According to r2SCAN+rVV10, the fcc palladium(110)/tantalum nitride (10-11) [P-62m] interface has a work of separation of 3.51 J/m², a shortest distance across of 1.95 Å and a contact potential of 0.86 eV.

At the r2SCAN+rVV10 level, the tetragonal tellurium dioxide (101)/hexagonal magnesium telluride (10-10) interface, coincidence cell 2 shows a work of separation of 0.609 J/m², a shortest distance across of 1.93 Å and an interface dipole of -1.07 eV.

According to r2SCAN+rVV10, the hexagonal AuSn(10-11)/bcc niobium(100) interface has a work of separation of 3.42 J/m² and a shortest distance across of 2.75 Å.

At the r2SCAN+rVV10 level, a bilayer of CuSe2Cl shows a work of separation of 0.283 J/m², a shear stiffness of 21.1 GPa/nm and a gap between the layers' outermost nuclei of 2.31 Å.

According to r2SCAN+rVV10, the L10 platinum manganese (001)/tetragonal Ba2ZrO4(001) interface (remark: this method failed a lab check: work of separation) has a work of separation of 0.832 J/m².

At the r2SCAN+rVV10 level, the orthorhombic copper monotelluride (001)/tetragonal BaCu2O2(112) interface (remark: this method failed a lab check: work of separation) shows a work of separation of 0.345 J/m².

According to r2SCAN+rVV10, the body-centered tetragonal indium(001)/cubic lead sulfide (100) interface (remark: this method failed a lab check: work of separation) has a work of separation of 0.55 J/m².

At the r2SCAN+rVV10 level, the cubic zinc selenide (111)A/trigonal CaZn2As2(0001) interface shows a work of separation of 0.86 J/m², a shortest distance across of 2.59 Å and an interface dipole of -0.21 eV.

At the r2SCAN+rVV10 level, the trigonal titanium diselenide (0001)/monoclinic barium bismuthate (001) interface (remark: this method failed a lab check: work of separation) shows a work of separation of 0.440 J/m².

At the r2SCAN+rVV10 level, the orthorhombic yttrium monosilicide (001)/orthorhombic Ru5Si3(110) interface shows a work of separation of 3.51 J/m², a shortest distance across of 2.33 Å and a contact potential of -1.66 eV.

According to r2SCAN+rVV10, a bilayer of Zr5As2Te4 (remark: this method failed a lab check: work of separation) has a work of separation of 0.382 J/m².

According to r2SCAN+rVV10, Pnma TiSi(110) on I4/mcm Ta5Ge3(110) has a work of separation of 4.25 J/m², a shortest distance across of 2.52 Å and a contact potential of -0.00619 eV.

At the r2SCAN+rVV10 level, the tetragonal titanium diantimonide (110)/cubic barium magnesium tungstate (111) interface (remark: this method failed a lab check: work of separation) shows a work of separation of 0.70 J/m².

At the r2SCAN+rVV10 level, the tetragonal V3B2(110)/trigonal calcium magnesium nitride (0001) interface (remark: this method failed a lab check: work of separation) shows a work of separation of 2.60 J/m².

At the r2SCAN+rVV10 level, the rhombohedral bismuth telluride (0001)/rhombohedral nickel titanate (0001) interface shows a work of separation of 0.45 J/m², a shortest distance across of 2.98 Å and an interface dipole of -0.40 eV.

According to r2SCAN+rVV10, the hexagonal InGaO3(0001)/orthorhombic lanthanum yttrium oxide (110) interface has a work of separation of 2.71 J/m², a shortest distance across of 1.81 Å and an interface dipole of 1.24 eV.

According to r2SCAN+rVV10, the tetragonal copper aluminum diselenide (103)/tetragonal copper indium sulfide (103) interface, coincidence cell 4 has a work of separation of 1.76 J/m², a shortest distance across of 2.24 Å and an interface dipole of -0.10 eV.

At the r2SCAN+rVV10 level, the rhombohedral aluminum fluoride (0001)/rhombohedral Y6WO12(10-11) interface shows a work of separation of 1.99 J/m², a shortest distance across of 1.70 Å and an interface dipole of 2.84 eV.

According to r2SCAN+rVV10, the tetragonal zirconium trialuminide (101)/monoclinic zinc pyrovanadate (110) interface (remark: this method failed a lab check: work of separation) has a work of separation of 1.87 J/m².

According to r2SCAN+rVV10, I41/amd Sn(110) on Fddd SrN6(011) (remark: this method failed a lab check: work of separation) has a work of separation of 0.27 J/m².

At the r2SCAN+rVV10 level, Fm-3m YSb(100) on P-62m NaO(10-10) (remark: this method failed a lab check: work of separation) shows a work of separation of 1.30 J/m².

At the r2SCAN+rVV10 level, the fcc gold(111)/fcc copper(111) interface shows a work of separation of 2.87 J/m², a shortest distance across of 2.49 Å and a contact potential of 0.34 eV.

According to r2SCAN+rVV10, the cubic potassium bromide (100)/cubic iron monosilicide (100) interface has a work of separation of 0.818 J/m², a shortest distance across of 2.56 Å and an interface dipole of -1.78 eV.

At the r2SCAN+rVV10 level, the orthorhombic palladium monosilicide (101)/tetragonal copper dialuminide (211) interface shows a work of separation of 2.51 J/m², a shortest distance across of 2.27 Å and a contact potential of 0.628 eV.

At the r2SCAN+rVV10 level, cobalt(0001) on an orthorhombic perovskite-structured strontium hafnate (001) substrate (remark: this method failed a lab check: a work of adhesion's change between two substrates) shows a work of separation of 1.53 J/m², a work of adhesion (at most twice the metal's surface energy) of 1.53 J/m² and a contact angle of 114 degrees.

According to r2SCAN+rVV10, molybdenum(110) on an orthorhombic perovskite-structured sodium tantalate (001) substrate (remark: this method failed a lab check: a work of adhesion's change between two substrates) has a work of separation of 1.87 J/m², a work of adhesion (at most twice the metal's surface energy) of 1.87 J/m² and a contact angle of 116 degrees.

At the r2SCAN+rVV10 level, the P-AuBr(001)/zinc-blende aluminum antimonide (110) interface shows a work of separation of 0.48 J/m², a shortest distance across of 2.45 Å and an interface dipole of -0.25 eV.

According to r2SCAN+rVV10, the silicon carbide (110) [F-43m]/antiperovskite Sr3BiN(110) interface has a work of separation of 1.91 J/m², a shortest distance across of 1.72 Å and an interface dipole of 4.02 eV.

According to r2SCAN+rVV10, the cubic Co2MnSi(110)/body-centered tetragonal indium(001) interface, coincidence cell 2 has a work of separation of 1.95 J/m², a shortest distance across of 2.56 Å and a contact potential of 0.748 eV.

According to r2SCAN+rVV10, the orthorhombic calcium titanate (001)/tetragonal zinc tin phosphide (110) interface, coincidence cell 2 has a work of separation of 1.21 J/m², a shortest distance across of 2.09 Å and an interface dipole of -1.88 eV.

According to r2SCAN+rVV10, the orthorhombic lanthanum chromite (100)/orthorhombic silver sulfate (011) interface has a work of separation of 1.36 J/m², a shortest distance across of 2.17 Å and an interface dipole of 0.27 eV.

According to r2SCAN+rVV10, tungsten(110) on a wurtzite-structured aluminum nitride (11−20) substrate (remark: this method failed its lab check) has a work of separation of 2.60 J/m², a work of adhesion (at most twice the metal's surface energy) of 2.60 J/m² and a contact angle of 110 degrees.